Simulation summary

rhodium diselenide (P4$_2$/mnm, tetragonal) by PBE -> density of states within about 0.2 eV of the Fermi level 1.159 states/eV per atom
3R-CaSi2 (R-3m), +2.4% uniaxial strain along [1-100] by r2SCAN -> density of states within about 0.2 eV of the Fermi level 0.190 states/eV per atom, mean Fermi velocity 4.185 10⁵ m/s, Drude plasma energy (mean over directions) 2.189 eV, resistivity times mean free path, ρλ (mean over directions) 49.33 10⁻¹⁶ Ω m², energy relative to the unstrained cell 4.750 meV/atom, uniaxial stress, positive in tension 2.913 GPa
Al$_3$CuPt (P3m1, trigonal) by PBE -> density of states within about 0.2 eV of the Fermi level 0.207 states/eV per atom
NiCu2Al (F-43m) by LDA -> density of states within about 0.2 eV of the Fermi level 0.394 states/eV per atom, mean Fermi velocity 8.216 10⁵ m/s